Calculated properties

compound; space group; method; result
CuInGeSe4; I-4, tetragonal; r2SCAN+rVV10; "unit cell volume 351.5 Å³; number of atoms in the cell 14"
PbTe2; I4/mcm, tetragonal; r2SCAN+rVV10; "unit cell volume 398.0 Å³; number of atoms in the cell 12"
Ba6ZrSe8; Fm-3m, cubic; PET-OMAD-S+D3(BJ) (machine-learned potential); unit cell volume (60 atoms) 2057 Å³
V3C2N; C2/m, monoclinic; GFN1-xTB (tight binding); "unit cell volume 103.7 Å³; number of formula units Z 2"
D022 NbAl3; I4/mmm, tetragonal; GGA-PBE; "unit cell volume 128.4 Å³; number of atoms in the cell 8"
InGa2PBi2; I-4m2, tetragonal; GGA-PBEsol; "unit cell volume 351.1 Å³; number of formula units Z 2; volume per atom 29.26 Å³"
HfTi4N5; R-3m, rhombohedral; SevenNet-l3i5 (machine-learned potential); unit cell volume (hexagonal axes, 30 atoms) 301.0 Å³
WCo5; P-62m; EAM (force field); unit cell volume (6 atoms) 71.19 Å³
TiTaC2; R-3m, rhombohedral; PET-OMat-S (machine-learned potential); unit cell volume (hexagonal axes, Z = 3) 128.9 Å³
In3Ga4AlSb8; Pm; r2SCAN+rVV10; "unit cell volume 492.2 Å³; number of atoms in the cell 16"
SrSc2HfO6; P-3m1, trigonal; PET-OMat-S (machine-learned potential); "unit cell volume (10 atoms) 138.2 Å³; volume per atom 13.82 Å³"
Rb2TlAgBr6; P21/c, monoclinic; r2SCAN+rVV10; "unit cell volume 644.6 Å³; number of atoms in the cell 20"
B1 AlN; -; N12; "unit cell volume (Z = 4) 64.19 Å³; volume per atom 8.024 Å³"
Cu2InAlS2Se2; P1, triclinic; PET-OMAD-S+D3(BJ) (machine-learned potential); "unit cell volume 162.2 Å³; number of formula units Z 1; volume per atom 20.27 Å³"
Co6ZrSiGe5; P-6m2, hexagonal; GGA-PBEsol; "unit cell volume 164.4 Å³; number of formula units Z 1"
Hf3ZrPt4Pd8; I4/mmm, tetragonal; r2SCAN meta-GGA; "unit cell volume 509.0 Å³; number of formula units Z 2"
Ca6Ag2Ga; Fmmm, orthorhombic; r2SCAN meta-GGA; "unit cell volume 1103 Å³; number of formula units Z 4"
HgZnSe2; P3m1; GGA-PBEsol; "unit cell volume 102.3 Å³; number of formula units Z 1"
Cu2MgIn2S5; C222, orthorhombic; r2SCAN meta-GGA; "unit cell volume 860.0 Å³; number of atoms in the cell 40"
ScPd6Pb; P4/mmm, tetragonal; r2SCAN meta-GGA; unit cell volume (8 atoms) 130.2 Å³
TaB; Pnma, orthorhombic; r2SCAN meta-GGA; "unit cell volume (8 atoms) 89.94 Å³; volume per atom 11.24 Å³"
La2Rh4Si4ON; P4/mmm, tetragonal; r2SCAN meta-GGA; "unit cell volume 191.3 Å³; number of formula units Z 1; volume per atom 15.94 Å³"
Cu16Zn8CoSn7Se24S8; P1, triclinic; r2SCAN meta-GGA; unit cell volume (64 atoms) 1406 Å³
TiSnS2Se2; Pm, monoclinic; rev-vdW-DF2; unit cell volume (Z = 1) 141.0 Å³